Calculated properties

Ca2ZnZrS5 in No. 36 by DFT-r2SCAN → B/G 1.52, longitudinal speed of sound 4.92 km/s, transverse acoustic velocity 2.91 km/s, mean sound velocity vm 3.22 km/s, Debye temperature (ΘD) 345 K, minimum lattice contribution to the thermal conductivity 0.77 W m-1 K-1
Ag2TiF7 in No. 15 by DFT-r2SCAN → B/G 2.12, longitudinal speed of sound 4.01 km/s, transverse acoustic velocity 2.16 km/s, mean sound velocity vm 2.41 km/s, Debye temperature (ΘD) 306 K, minimum lattice contribution to the thermal conductivity 0.84 W m-1 K-1
La2IrAl3 in No. 166 by DFT-r2SCAN (remark: metallic, and in good metals electrons carry most of the heat) → B/G 1.86, longitudinal speed of sound 4.69 km/s, transverse acoustic velocity 2.62 km/s, mean sound velocity vm 2.92 km/s, Debye temperature (ΘD) 317 K, minimum lattice contribution to the thermal conductivity 0.73 W m-1 K-1
ScCuAu2 in Pmmn by DFT-r2SCAN (remark: metallic, and in good metals electrons carry most of the heat) → B/G 3.49, longitudinal speed of sound 3.79 km/s, transverse acoustic velocity 1.72 km/s, mean sound velocity vm 1.94 km/s, Debye temperature (ΘD) 227 K, minimum lattice contribution to the thermal conductivity 0.62 W m-1 K-1
Ba3Gd4O9 in No. 155 by DFT-r2SCAN → B/G 2.39, longitudinal speed of sound 4.88 km/s, transverse acoustic velocity 2.53 km/s, mean sound velocity vm 2.83 km/s, Debye temperature (ΘD) 323 K, minimum lattice contribution to the thermal conductivity 0.81 W m-1 K-1
EuTiO3 in Pm-3m by DFT-r2SCAN → B/G 1.71, longitudinal speed of sound 7.08 km/s, transverse acoustic velocity 4.06 km/s, mean sound velocity vm 4.51 km/s, Debye temperature (ΘD) 589 K, minimum lattice contribution to the thermal conductivity 1.6 W m-1 K-1
BiAuOSe in No. 4 by DFT-r2SCAN → B/G 1.67, longitudinal speed of sound 1.96 km/s, transverse acoustic velocity 1.13 km/s, mean sound velocity vm 1.26 km/s, Debye temperature (ΘD) 132 K, minimum lattice contribution to the thermal conductivity 0.29 W m-1 K-1
Sr3Pt4Si4 in No. 71 by DFT-r2SCAN (remark: metallic, and in good metals electrons carry most of the heat) → B/G 2.46, longitudinal speed of sound 4.32 km/s, transverse acoustic velocity 2.22 km/s, mean sound velocity vm 2.48 km/s, Debye temperature (ΘD) 269 K, minimum lattice contribution to the thermal conductivity 0.65 W m-1 K-1
LuInO3 in No. 62 by DFT-r2SCAN → B/G 2.65, longitudinal speed of sound 5.30 km/s, transverse acoustic velocity 2.66 km/s, mean sound velocity vm 2.98 km/s, Debye temperature (ΘD) 381 K, minimum lattice contribution to the thermal conductivity 1.1 W m-1 K-1
SrCaZnAsP in No. 36 by DFT-r2SCAN → B/G 1.49, longitudinal speed of sound 4.90 km/s, transverse acoustic velocity 2.92 km/s, mean sound velocity vm 3.23 km/s, Debye temperature (ΘD) 333 K, minimum lattice contribution to the thermal conductivity 0.72 W m-1 K-1
CaLaNi4Ge4 in No. 123 by DFT-r2SCAN (remark: metallic, and in good metals electrons carry most of the heat) → B/G 2.45, longitudinal speed of sound 4.82 km/s, transverse acoustic velocity 2.48 km/s, mean sound velocity vm 2.78 km/s, Debye temperature (ΘD) 323 K, minimum lattice contribution to the thermal conductivity 0.83 W m-1 K-1
Mg3Pt4Ga in No. 139 by DFT-r2SCAN (remark: metallic, and in good metals electrons carry most of the heat) → B/G 2.03, longitudinal speed of sound 4.49 km/s, transverse acoustic velocity 2.45 km/s, mean sound velocity vm 2.73 km/s, Debye temperature (ΘD) 328 K, minimum lattice contribution to the thermal conductivity 0.85 W m-1 K-1
Th(AsO4)Cl in No. 12 by DFT-r2SCAN → B/G 3.30, longitudinal speed of sound 4.84 km/s, transverse acoustic velocity 2.25 km/s, mean sound velocity vm 2.53 km/s, Debye temperature (ΘD) 292 K, minimum lattice contribution to the thermal conductivity 0.78 W m-1 K-1
InTeS2 in No. 166 by r2SCAN+rVV10 (remark: metallic, and in good metals electrons carry most of the heat) → B/G 6.45, longitudinal speed of sound 3.94 km/s, transverse acoustic velocity 1.41 km/s, mean sound velocity vm 1.60 km/s, Debye temperature (ΘD) 163 K, minimum lattice contribution to the thermal conductivity 0.44 W m-1 K-1
YSc3Pt2 in No. 26 by DFT-r2SCAN (remark: metallic, and in good metals electrons carry most of the heat) → B/G 3.44, longitudinal speed of sound 4.05 km/s, transverse acoustic velocity 1.85 km/s, mean sound velocity vm 2.09 km/s, Debye temperature (ΘD) 224 K, minimum lattice contribution to the thermal conductivity 0.56 W m-1 K-1
BaMgZnAl2 in Imm2 by DFT-r2SCAN (remark: metallic, and in good metals electrons carry most of the heat) → B/G 1.35, longitudinal speed of sound 4.92 km/s, transverse acoustic velocity 3.01 km/s, mean sound velocity vm 3.32 km/s, Debye temperature (ΘD) 340 K, minimum lattice contribution to the thermal conductivity 0.72 W m-1 K-1
LiGaMo2O8 in P-1 by DFT-r2SCAN → B/G 1.92, longitudinal speed of sound 4.94 km/s, transverse acoustic velocity 2.74 km/s, mean sound velocity vm 3.05 km/s, Debye temperature (ΘD) 386 K, minimum lattice contribution to the thermal conductivity 1.0 W m-1 K-1
Cr3Si-type Nb3Os by DFT-r2SCAN (remark: metallic, and in good metals electrons carry most of the heat) → B/G 2.53, longitudinal speed of sound 5.63 km/s, transverse acoustic velocity 2.86 km/s, mean sound velocity vm 3.21 km/s, Debye temperature (ΘD) 371 K, minimum lattice contribution to the thermal conductivity 0.95 W m-1 K-1
Y2Pd2Ga in Immm by DFT-r2SCAN (remark: metallic, and in good metals electrons carry most of the heat) → B/G 3.26, longitudinal speed of sound 4.41 km/s, transverse acoustic velocity 2.06 km/s, mean sound velocity vm 2.32 km/s, Debye temperature (ΘD) 251 K, minimum lattice contribution to the thermal conductivity 0.63 W m-1 K-1
Ba2Al3O6F in No. 2 by DFT-r2SCAN → B/G 1.86, longitudinal speed of sound 5.75 km/s, transverse acoustic velocity 3.22 km/s, mean sound velocity vm 3.59 km/s, Debye temperature (ΘD) 430 K, minimum lattice contribution to the thermal conductivity 1.1 W m-1 K-1
CrSb2 in No. 15 by DFT-r2SCAN (remark: metallic, and in good metals electrons carry most of the heat) → B/G 1.90, longitudinal speed of sound 3.59 km/s, transverse acoustic velocity 2.00 km/s, mean sound velocity vm 2.23 km/s, Debye temperature (ΘD) 225 K, minimum lattice contribution to the thermal conductivity 0.49 W m-1 K-1; vs measured: CrSb2 (marcasite/loellingite type, Pnnm): Debye temperature = 290 K (90 K, calorimetric, maximum of the temperature-dependent Debye temperature)
La2YIr2 in P4/mbm by DFT-r2SCAN (remark: metallic, and in good metals electrons carry most of the heat) → B/G 4.23, longitudinal speed of sound 3.25 km/s, transverse acoustic velocity 1.38 km/s, mean sound velocity vm 1.55 km/s, Debye temperature (ΘD) 158 K, minimum lattice contribution to the thermal conductivity 0.39 W m-1 K-1
CsAc(CO3)2 in C2/c by DFT-r2SCAN → B/G 2.47, longitudinal speed of sound 3.85 km/s, transverse acoustic velocity 1.97 km/s, mean sound velocity vm 2.21 km/s, Debye temperature (ΘD) 257 K, minimum lattice contribution to the thermal conductivity 0.66 W m-1 K-1
WRh5Ga4 in No. 123 by DFT-r2SCAN (remark: metallic, and in good metals electrons carry most of the heat) → B/G 2.50, longitudinal speed of sound 5.48 km/s, transverse acoustic velocity 2.80 km/s, mean sound velocity vm 3.14 km/s, Debye temperature (ΘD) 390 K, minimum lattice contribution to the thermal conductivity 1.1 W m-1 K-1